Computed values

SmIrSb (space group Pnma) by r²SCAN -> electronic density of states at the Fermi level N(E$_F$) 0.46 per eV per atom
calcium tin germanide (Ca$_8$SnGe$_2$) (space group C2/m, no. 12) by r²SCAN -> electronic density of states at the Fermi level N(E$_F$) 0.46 per eV per atom
iron platinum oxide (Fe$_2$PtO$_6$) (space group Pnnm, no. 58) by r2SCAN+U -> electronic density of states at the Fermi level N(E$_F$) 0.32 per eV per atom
intermetallic HfV$_2$ (space group I4/mmm, no. 139) by r²SCAN -> electronic density of states at the Fermi level N(E$_F$) 0.89 per eV per atom